Task: estimate the r2SCAN+rVV10 result for AgCuSiTe₄Zn (I4̄).
Answer: upper limit of the phonon spectrum 351 cm-1, highest long-wavelength LO phonon frequency ωLO 351 cm-1, DOS-weighted average phonon frequency ωav 139 cm-1, equivalent Debye temperature for the first phonon frequency moment 267 K, largest gap in the vibrational density of states (VDOS) 133 cm-1 and zero-point energy (ZPE) 25.9 meV per atom

Q: What does r2SCAN+rVV10 give for SbF5 (C2/c)?
A: The upper limit of the phonon spectrum is 749 cm-1, the highest long-wavelength LO phonon frequency ωLO is 749 cm-1, the DOS-weighted average phonon frequency ωav is 313 cm-1, the equivalent Debye temperature for the first phonon frequency moment is 600 K, the largest gap in the vibrational density of states (VDOS) is 61 cm-1 and the zero-point energy (ZPE) is 58.2 meV per atom.

Task: estimate the r2SCAN result for CuHfSn (P6₃mc).
Answer: upper limit of the phonon spectrum 220 cm-1, DOS-weighted average phonon frequency ωav 131 cm-1, equivalent Debye temperature for the first phonon frequency moment 252 K, largest gap in the vibrational density of states (VDOS) 8 cm-1, zero-point energy (ZPE) 24.4 meV per atom and specific heat capacity at constant volume cV (T = 298 K) 0.200 kJ/(kg K)

Task: estimate the r2SCAN+U result for AsLi₂Ni₃O₈ (R3̄).
Answer: upper limit of the phonon spectrum 680 cm-1, highest long-wavelength LO phonon frequency ωLO 676 cm-1, DOS-weighted average phonon frequency ωav 430 cm-1, equivalent Debye temperature for the first phonon frequency moment 825 K, largest gap in the vibrational density of states (VDOS) 0 cm-1 and zero-point energy (ZPE) 79.9 meV per atom